DFT results

[rMS-RPBEl] ZnSr2BaTe4 [No. 10]: enthalpy of formation = -1.26 eV/atom
[DFT-r2SCAN] Mn7V2Nb3 [No. 160]: bulk modulus B0 = 117 GPa
[DFT-r2SCAN] HfTi2Ga [P4/mmm]: reflectivity at 450 nm = 55 %, reflectivity at 550 nm = 58 %, reflectivity at 633 nm = 59 %, reflectivity at 650 nm = 60 %
[r2SCAN+U] MgFeCrO4 [P4122]: mean Mg Bader volume = 5.3 Å^3, mean Fe Bader volume = 7.5 Å^3, mean Cr Bader volume = 7.6 Å^3, mean O Bader volume = 13.4 Å^3
[HSE06+D3] Cu3Os3Ti16Te2 [No. 12]: enthalpy of formation = -0.32 eV/atom
[DFT-r2SCAN] Al3Zn4AuY2 [No. 115]: NN Zn–Al separation = 2.41 Å, NN Au–Zn separation = 2.58 Å, NN Y–Zn separation = 3.16 Å
[r2SCAN, with independent particles] WRu3 [P-6m2]: film extinction coefficient at 193 nm = 2.92, Re(ñ) of the film at 193 nm = 0.96, layer thickness d (OD = 3, λ = 193 nm) = 38 nm
[r2SCAN with spin–orbit coupling] ZrPbO3 [No. 148], p-type carriers: S (300 K, doping 1e+18 cm⁻³) = 503 μV K⁻¹, S (300 K, doping 1e+19 cm⁻³) = 308 μV K⁻¹, S (300 K, doping 1e+20 cm⁻³) = 142 μV K⁻¹, S (300 K, doping 1e+21 cm⁻³) = 42 μV K⁻¹